Computed values

orthorhombic UNiCsSe3 (space group Cmcm); r²SCAN+rVV10; average Bader volume per Cs atom: 36.3 Å³; average Bader volume per Ni atom: 14.3 Å³; average Bader volume per U atom: 20.1 Å³; average Bader volume per Se atom: 32.8 Å³
monoclinic NpU2Cs3Se6 (space group C2/m); r²SCAN+rVV10; average Bader volume per Cs atom: 38.0 Å³; average Bader volume per U atom: 23.1 Å³; average Bader volume per Np atom: 22.8 Å³; average Bader volume per Se atom: 37.3 Å³